Simulation summary

With PBE, we obtain for monoclinic Ba(OCN)$_{2}$ (P2$_{1}$/m, no. 11) a volume of the unit cell (Z = 2) of 233.2 Å³. Calculations on trigonal In$_{2}$Al$_{4}$N$_{3}$Sb$_{3}$ (P3m1, no. 156) with HISS yield a volume of the unit cell of 242.3 Å³ and a number of formula units Z of 1. With r2SCAN, we obtain for tetragonal NiRhIr$_{2}$ (P4/nmm, no. 129) a volume of the unit cell of 106.3 Å³ and a number of atoms in the cell of 8. Calculations on orthorhombic HfSiO$_{4}$ (Pmma, no. 51) with r2SCAN yield a volume of the unit cell (Z = 2) of 271.1 Å³. Calculations on trigonal K$_{6}$O$_{2}$S (P$\bar{3}$1m, no. 162) with SevenNet-l3i5 (machine-learned potential) yield a volume of the unit cell of 272.7 Å³ and a number of formula units Z of 1. With PBEsol, we obtain for SrAg2 (Imma) a volume of the unit cell (12 atoms) of 294.2 Å³. With r2SCAN, we obtain for tetragonal Mn$_{3}$BN$_{3}$ (P4/mmm, no. 123) (remark: doubtful) a volume of the unit cell (Z = 1) of 69.59 Å³ and a volume per atom of 9.942 Å³. With r2SCAN, we obtain for GdVO2(SeO3)2 (P21/m) a volume of the unit cell of 637.9 Å³ and a number of atoms in the cell of 48. With rev-vdW-DF2, we obtain for tetragonal Nb$_{2}$Pd (P4/nmm, no. 129) a volume of the unit cell of 102.7 Å³ and a number of atoms in the cell of 6. Calculations on tetragonal CuAlBr$_{4}$ (I$\bar{4}$, no. 82) with mBEEF yield a volume of the unit cell of 377.5 Å³ and a number of atoms in the cell of 12. With r2SCAN, we obtain for cubic Nb$_{4}$Al$_{2}$C (Fd$\bar{3}$m, no. 227) a volume of the unit cell (112 atoms) of 1719 Å³. With PET-OMAD-S (machine-learned potential), we obtain for tetragonal SrCu$_{2}$O$_{2}$ (I4$_{1}$/amd, no. 141) a volume of the unit cell of 284.9 Å³ and a number of formula units Z of 4. Calculations on monoclinic Zn$_{2}$P$_{2}$S$_{6}$ (C2/m, no. 12) with r2SCANh yield a volume of the unit cell (20 atoms) of 415.0 Å³. With r2SCAN+rVV10, we obtain for MnRh3 (Pm-3m) a volume of the unit cell (Z = 1) of 54.24 Å³. Calculations on monoclinic WP$_{2}$ with PBE yield a volume of the unit cell of 178.2 Å³, a number of formula units Z of 4 and a volume per atom of 14.85 Å³. Calculations on orthorhombic CrSi$_{2}$ (Fddd, no. 70) with r2SCAN+rVV10 yield a volume of the unit cell of 276.3 Å³ and a number of atoms in the cell of 24. With BLYP, we obtain for hcp Cu (P6$_{3}$/mmc, no. 194) a volume of the unit cell of 25.57 Å³ and a number of atoms in the cell of 2. Calculations on orthorhombic CuHgZnBr$_{5}$ (C222, no. 21) with r2SCAN+rVV10 yield a volume of the unit cell (32 atoms) of 903.7 Å³. Calculations on trigonal KIrSe$_{2}$ (P$\bar{3}$m1, no. 164) with r2SCAN yield a volume of the unit cell (Z = 1) of 92.72 Å³. Calculations on orthorhombic Nb$_{2}$CuSi$_{2}$ (Immm, no. 71) with r2SCAN+SOC yield a volume of the unit cell of 145.0 Å³ and a number of formula units Z of 2. Calculations on Hg2MgZn3S6 (Cm) with PBEsol yield a volume of the unit cell (Z = 2) of 520.8 Å³ and a volume per atom of 21.70 Å³. With PBE+D3(BJ), we obtain for trigonal WTaSe$_{3}$Te (P3m1, no. 156) a volume of the unit cell of 129.5 Å³, a number of atoms in the cell of 6 and a volume per atom of 21.58 Å³. With r2SCAN, we obtain for Ag3Rh2IrS6 (C2/m) a volume of the unit cell of 466.1 Å³, a number of atoms in the cell of 24 and a volume per atom of 19.42 Å³. With r2SCAN, we obtain for orthorhombic RhO(OH) (Pmn2$_{1}$, no. 31) a volume of the unit cell (Z = 2) of 66.08 Å³. With TPSS, we obtain for orthorhombic Ga$_{3}$PAs$_{2}$ (Imm2, no. 44) a volume of the unit cell of 268.2 Å³ and a number of formula units Z of 2. With r2SCAN, we obtain for monoclinic LiSr$_{2}$InB$_{4}$O$_{10}$ (P2$_{1}$/c, no. 14) a volume of the unit cell (Z = 4) of 816.5 Å³. Calculations on TiMo2Pt (P42/mmc) with r2SCAN yield a volume of the unit cell of 124.5 Å³, a number of atoms in the cell of 8 and a volume per atom of 15.56 Å³. With r2SCAN, we obtain for Ca2RuAsO6 (C2/m) a volume of the unit cell of 220.9 Å³ and a number of atoms in the cell of 20. Calculations on trigonal Ga$_{5}$AlN$_{4}$As$_{2}$ (P3m1, no. 156) with PBEsol yield a volume of the unit cell of 173.6 Å³ and a number of atoms in the cell of 12. With r2SCAN, we obtain for rhombohedral Y$_{4}$NS$_{2}$ (R$\bar{3}$m, no. 166) a volume of the unit cell (hexagonal axes, Z = 3) of 442.5 Å³ and a volume per atom of 21.07 Å³. Calculations on hexagonal Mg$_{3}$PtGa$_{3}$Ge$_{2}$ (P$\bar{6}$2m, no. 189) with HISS yield a volume of the unit cell (9 atoms) of 157.4 Å³. Calculations on rhombohedral SrPa$_{2}$B$_{2}$O$_{8}$ (R$\bar{3}$m, no. 166) with r2SCAN+rVV10 yield a volume of the unit cell (hexagonal axes) of 411.5 Å³ and a number of atoms in the cell of 39.